Simulation summary

* ScCo (space group Pm-3m): r²SCAN energy above hull 0.0 meV/atom, cohesive energy 4.67 eV/atom, states at Fermi level 0.29 per eV per atom, unenhanced Sommerfeld coefficient 1.34 mJ/(mol K²), density 5.58 g/cm³; vs experimental value: Sommerfeld coefficient 2.96 mJ/(mol K²) (CsCl type)
* CoPtAg2Al4 (space group P4mm, no. 99): PBEsol+DMFT electronic heat capacity coefficient γ 12.816 mJ/(mol K²)